{"compound": "NaAuC₂N₂", "space_group": "No. 148", "method": "PBEsol", "unit cell volume (hexagonal axes, Z = 9) [Å³]": 917.9}
{"compound": "BaO₄Br₂", "space_group": "No. 68", "method": "vdW-DF-C09", "unit cell volume [Å³]": 504.4, "number of atoms in the cell": 28}
{"compound": "K₃FeTe₂O₉", "space_group": "No. 166", "method": "r²SCAN", "unit cell volume (hexagonal axes) [Å³]": 1202, "number of formula units Z": 6}
{"compound": "hexagonal BaF₂", "method": "r²SCAN+D3(BJ)", "unit cell volume (Z = 2) [Å³]": 99.14}
{"compound": "LaPb₂TaO₆", "space_group": "No. 225", "method": "PBEsol", "unit cell volume [Å³]": 631.7, "number of atoms in the cell": 40}
{"compound": "MgAuAl", "space_group": "No. 216", "method": "r²SCAN", "unit cell volume (Z = 4) [Å³]": 236.1}
{"compound": "NbIr", "space_group": "No. 123", "method": "HSE06", "unit cell volume (Z = 1) [Å³]": 31.25}
{"compound": "Cu3HfTa3O11", "space_group": "P63/m", "method": "r²SCAN+U", "unit cell volume (Z = 2) [Å³]": 429.5}
{"compound": "Li₅Hg₂Sn", "space_group": "No. 139", "method": "r²SCAN+rVV10", "unit cell volume (16 atoms) [Å³]": 280.8}
{"compound": "NaTl3Th2Te6", "space_group": "C2/m", "method": "r²SCAN+rVV10", "unit cell volume [Å³]": 865.9, "number of atoms in the cell": 24, "volume per atom [Å³]": 36.08}
{"compound": "Sc2Pt4AlSi3", "space_group": "P-4m2", "method": "r²SCAN", "unit cell volume (Z = 1) [Å³]": 163.6}
{"compound": "Ca₄H₆O", "space_group": "No. 186", "method": "HSE06", "unit cell volume [Å³]": 311.5, "number of atoms in the cell": 22}